Computed values

PBEsol+DMFT at 600 K with a fixed double counting gives CInMn$_3$ (space group Pm-3m) a magnetic-ion contribution to the states at the poorer edge of the DMFT gap (0 if there is no gap or a wide band sets it) of 0.00 % and a DMFT average long-lived local moment per Mn atom of 2.89 Bohr magnetons.
Experiment gives LuO4V (I41/amd) a thermal conductivity of 7.5 W/(m K) (single crystal, along a, undoped, approximate literature average). PBEsol predicts that zircon-type LuO$_4$V (space group I4$_1$/amd) (temperature: 300) has a lattice thermal conductivity along the most conductive direction at 300 K from the Boltzmann transport equation with PBEsol of 6.85 W/mK, an average κ$_L$ at 300 K without isotope scattering (PBEsol, phonon BTE) of 6.14 W/mK, a four-phonon scattering fraction for heat-carrying phonons at 300 K (BTE, PBEsol) of 7.0 %, a Λ$_{50}$ (PBEsol phonon BTE, 300 K) of 23.5 nm, an a-axis lattice thermal conductivity at 300 K (BTE, PBEsol) of 5.77 W/mK and a κ$_L$ along b at 300 K (BTE, PBEsol) of 5.77 W/mK.